Calculations on M'-YbTaO₄ with PBEsol (remark: doubtful: two programs disagree under PBEsol; 4f levels left out) yield a computed E_gap of 4.0 eV. With r2SCAN, we obtain for triclinic Ca₃GeSi₂O₉ [P-1, No. 2] a K0 of 96 GPa. With vdW-DF-cx, we obtain for hexagonal Sn₂S₃ [P6₃/mmc, No. 194] a magnetic moment per atom of 0.0 μB/atom. Calculations on monoclinic CuGa₂Al [P2₁/m, No. 11] with r2SCAN yield an orbital-resolved DOS at EF for Cu 3d (eV⁻¹ per Cu atom) of 0.087, an orbital-resolved DOS at EF for Ga 4s (eV⁻¹ per Ga atom) of 0.075, an orbital-resolved DOS at EF for Ga 4p (eV⁻¹ per Ga atom) of 0.22 and an orbital-resolved DOS at EF for Al 3p (eV⁻¹ per Al atom) of 0.20. Calculations on the zirconium vacancy in orthorhombic ZrSnS₃ [Pnma, No. 62] (in the growth that favours it most) with r²SCAN+rVV10 with HSE06 band edges (remark: further charges may be stable) yield an E_f(q = +2, EF = E_VBM) of 2.56 eV, an E_f(q = +1, EF = E_VBM) of 3.05 eV, an E_f(q = 0, EF = E_VBM) of 2.92 eV, an E_f(q = -1, EF = E_VBM) of 4.11 eV, an E_f(q = -2, EF = E_VBM) of 4.11 eV and an E_f(q = -4, EF = E_VBM) of 5.91 eV. With r2SCAN, we obtain for Mg2RuGa3 [Cmcm] a plasma energy of 4.12 eV, a root-mean-square Fermi velocity of 4.73 ×10⁵ m/s, a resistivity–mean free path product (ρλ) of 15.6 ×10⁻¹⁶ Ω m², a smallest intraband plasma frequency of 3.59 eV, a maximum plasma frequency of 4.59 eV and a best-axis ρλ of 12.1 ×10⁻¹⁶ Ω m². With r2SCAN, we obtain for Heusler Ni2HfAl [Fm-3m] a volume of 14 Å3/atom. Calculations on orthorhombic BaSrMgAs₂ [Cmc2₁, No. 36] with r²SCAN+rVV10 yield an electron effective mass m* of 0.37 mₑ. Calculations on rhombohedral BiScTe₃ [R3m, No. 160] with r²SCAN+rVV10 yield a K0 of 31 GPa. Calculations on orthorhombic Rb₂VBr₆ [Immm, No. 71] with r²SCAN+U+rVV10 yield an energy above the ground-state hull of 3 meV atom⁻¹ and a D_calc of 4.22 g/cc. With HSE06+SOC, we obtain for the junction between In₀.₉₃₇₅Al₀.₀₆₂₅As₀.₁₈₇₅P₀.₈₁₂₅ and In₀.₉₃₇₅Ga₀.₀₆₂₅P grown on InP(001) a conduction band discontinuity ΔEc (positive if higher in In₀.₉₃₇₅Ga₀.₀₆₂₅P) of -0.001 eV, a valence band discontinuity ΔEv (positive if higher in In₀.₉₃₇₅Al₀.₀₆₂₅As₀.₁₈₇₅P₀.₈₁₂₅) of 0.060 eV, a computed energy gap of In₀.₉₃₇₅Al₀.₀₆₂₅As₀.₁₈₇₅P₀.₈₁₂₅ of 1.306 eV and a computed energy gap of In₀.₉₃₇₅Ga₀.₀₆₂₅P of 1.365 eV. With r2SCAN, we obtain for tin-site manganese in tetragonal Cu₂HgSnTe₄ [I-42m, No. 121] (1 in 4) (remark: doubtful: the moment doesn't fit the electron count, so bands are partly filled on this k-mesh) a total magnetization of the cell of 3.807 Bohr magnetons and a maximum local spin moment of 4.306 Bohr magnetons. Calculations on tetragonal WSi₂C₃ (100) [I-4m2, No. 119] (9.3 Å film) with r2SCAN yield an average nearest-neighbor distance ⟨dNN⟩ of 1.870 Å, a geometric slab thickness excluding atomic radii of 8.045 Å and a shortest interatomic distance of 1.771 Å. Calculations on NbIr on AlGaN2(10-10) with r2SCAN yield a specific interfacial energy of 1.68 J m-2. With r2SCAN, we obtain for rhombohedral ordered Mg₀.₅Hg₀.₅S₀.₇₅Se₀.₂₅ [R3m, No. 160] (on the lattice of Mg2Cd2S3Se) a lowest Γ-point phonon frequency excluding acoustic modes (imaginary reported as negative) of 19.29 cm-1. Calculations on rhombohedral Cs₂Pa₃NpO₁₂ [R-3m, No. 166] with r2SCAN yield an electron density-of-states effective mass of 33 mₑ, a Nc at 300 K of 4.8e+21 cm^-3, an energy separation to the next conduction band of 0.86 eV, a hole effective mass of 2.2 mₑ, a m*_DOS,h of 2.1 mₑ and a valence-band effective DOS at 300 K of 7.4e+19 cm^-3.